{"formula": "cristobalite-type BAsO4", "sg": "I-4", "xc": "HSE06 hybrid DFT", "clamped-ion dielectric permittivity ε(∞)": 2.76, "refraction index": 1.66, "optical birefringence": 0.011, "sub-gap reflectivity R": 0.062, "electronic polarizability [Å³ per formula unit]": 6.06, "expt.": "refractive index = 1.68 (tetragonal, at 589 nm)"}
{"formula": "Ca3In2P4", "sg": "Pnnm", "xc": "HSE06 hybrid DFT", "clamped-ion dielectric permittivity ε(∞)": 8.47, "refraction index": 2.91, "optical birefringence": 0.079, "sub-gap reflectivity R": 0.239, "electronic polarizability [Å³ per formula unit]": 36.8}